| Crystal | Space group | Theory | Result |
|---|---|---|---|
| NaSrIrH6 | F-43m | LDA | unit cell volume (Z = 4) 391.4 Å³ |
| carbon diselenide | P6_3/mmc | r²SCAN+rVV10 | conventional cell volume 99.12 Å³; number of atoms in the cell 6; volume per atom 16.52 Å³ |
| lithium hexahydridoplatinate(IV) | Fm-3m | LDA | volume of the unit cell (Z = 4) 277.3 Å³ |
| Sr2Zn4Ga3Sn | P-4m2 | r²SCAN | unit cell volume (10 atoms) 211.7 Å³; volume per atom 21.17 Å³ |
| V4ZnGeC2 | P-6m2 | PBEsol | unit cell volume (8 atoms) 92.77 Å³ |
| CdZnTe2 | P3m1 | PBEsol | cell volume 248.6 Å³; number of atoms in the cell 8; volume per atom 31.08 Å³ |
| Mg7Tl5 | Cmmm | r²SCAN | conventional cell volume 566.4 Å³; number of atoms in the cell 24 |
| MgZnO2 | P-4m2 | rigid-ion Morse (force field) | volume of the conventional unit cell 47.53 Å³; number of atoms in the cell 4 |
| CuGaSeTe | P-3m1 | PBE+D3(BJ) | cell volume V (Z = 2) 197.6 Å³ |
| TaNbSe | P4/nmm | r²SCAN+rVV10 | volume of the conventional unit cell (6 atoms) 112.9 Å³ |
| lithium scandium oxide | P4_12_12 | r²SCAN | volume of the conventional unit cell 206.2 Å³; number of formula units Z 4 |
| Sn3As8 | I2_13 | r²SCAN | unit cell volume (44 atoms) 1415 Å³ |
| BeGa2Br4 | P2_1 | r²SCAN+rVV10 | unit cell volume (14 atoms) 386.5 Å³; volume per atom 27.61 Å³ |
| C15 LuAl2 | - | PBEsol | unit cell volume 451.7 Å³; number of atoms in the cell 24; volume per atom 18.82 Å³ |
| dilithium hexafluorozirconate | P-31m | RPBE | unit cell volume (9 atoms) 111.1 Å³; volume per atom 12.34 Å³ |
| Cs4CdSc2Cl12 | R-3m | HSE06 | cell volume V (hexagonal axes, Z = 3) 1757 Å³ |